Calculated properties

r²SCAN predicts that Mo₄GdC₄ (I4/m) has a total spin moment of 6.89 μB per formula unit.